## Ga8SbAs7 (F-43m), O on As's site, site 24g at 0.0 0.25 0.25, in the growth that favours it most
r2SCAN with HSE06 band edges results
formation energy E_f of the defect with charge +1 for a Fermi level at the top of the valence band: 2.07 eV
formation energy E_f of the defect with charge 0 for a Fermi level at the top of the valence band: 2.59 eV
formation energy E_f of the defect with charge -1 for a Fermi level at the top of the valence band: 2.83 eV

## monoclinic lanthanum oxyorthosilicate (100) on cubic aluminum phosphide (111)A
r2SCAN+rVV10 with HSE06 band edges results
valence band offset Ev(La₂SiO₅) − Ev(AlP): -2.81 eV
conduction band offset Ec(La₂SiO₅) − Ec(AlP): 1.17 eV

## YNiCuAl (No. 160)
r2SCAN results
color coordinate L*: 79
a* coordinate in CIELAB color space: -1
colour coordinate b*: 0.00
C* (CIELAB color): 1

## Sr₂In₅Sn₄ (No. 12)
r2SCAN results
electron occupation of the 5s subshell per indium atom: 1.3
DOS-weighted average of E − EF over occupied In 5s states: -5.02 eV
electron occupation of the 5p subshell per indium atom: 1.9
DOS-weighted average of E − EF over occupied In 5p states: -3.29 eV
electron occupation of the 5s subshell per tin atom: 1.5
DOS-weighted average of E − EF over occupied Sn 5s states: -6.97 eV

## GaSbO₄ (No. 12)
r2SCANh+SOC results
calculated direct band gap: 3.269 eV

## Al2In4SbPAs4 (Cm)
PBEsol results
S-wave velocity of the polycrystalline material: 2.440 km/s
θD^el: 270.9 K

## half-Heusler LuNiBi
r2SCAN results
distance between the nearest lutetium and nickel atoms: 2.75 Å
distance between the nearest nickel and bismuth atoms: 2.75 Å

## HfPd₈Sb₂ (No. 71)
r2SCAN results
absorption cross section per particle volume (C_abs/V) for a small sphere immersed in water, 400 to 700 nm: 15 μm²/μm³
absorption cross section per particle volume (C_abs/V) for a small sphere immersed in water, 700 to 1350 nm: 4.6 μm²/μm³

## Li₃In₂ (No. 166)
r2SCAN results
ρλ figure of merit along the worst transport axis: 22.0 ×10⁻¹⁶ Ω m²

## Ta2PdSb3 (P-4m2)
TPSS results
V/N: 20.3 Å³ per atom

## Li₂Te (No. 194)
SG4 results
calculated band gap: 1.83 eV

## SiS₂ (No. 14), Si-site P
r2SCAN+rVV10 with HSE06 band edges results
no-phonon line energy for hole trapping by the defect in charge state 0: 2.42 eV
reorganization energy for hole capture by the q = 0 defect: 1.17 eV
mean phonon energy Eph for capture of a hole by the 0 charge state: 31 meV
lower limit of the Huang-Rhys parameter for hole capture at q = 0: 37.2
classical hole capture barrier from the configuration coordinate diagram (initial charge 0): 0.34 eV
Eem (radiative h⁺ capture, initial charge 0): 1.25 eV